Computed values

Formula & Symmetry & Method & Remark & Result \\
\hline
Ni6SnSi & P4/mmm & r²SCAN & the magnetic order is undecided & total magnetic moment 0.30 μB/formula unit \\
AgAlO3 & Pmma & r²SCAN & - & magnetic moment per formula unit 0.00 μB \\
rhombohedral CrFeBr$_6$ & R3, no. 146 & rev-vdW-DF2 & not the ground state & total magnetic moment 8.0 μB per formula unit \\
hexagonal CsHgAs & P6$_3$/mmc, no. 194 & r2SCAN+rVV10 & - & magnetic moment 0.00 μB per formula unit \\
ZrTi2Ni3As & Pmmn & r²SCAN & the magnetic order is undecided & net magnetic moment 0.9 μB per formula unit \\
cubic PtC & F$\bar{4}$3m, no. 216 & r2SCAN+rVV10 & - & net moment 0.00 μB per formula unit \\
monoclinic Rh$_{11}$VO$_{18}$ & Pc, no. 7 & r2SCAN+U & - & total spin moment 0.00 μB per formula unit \\
monoclinic BiPd$_2$F$_8$ & C2/m, no. 12 & r2SCAN+rVV10 & - & total spin moment per formula unit 0.00 μB \\